Computed values

Q: What does r2SCAN+U give for GdY$_3$V$_4$O$_{16}$ (C222, no. 21)?
A: The specific capacity Q at full Li insertion is 118 mAh/g.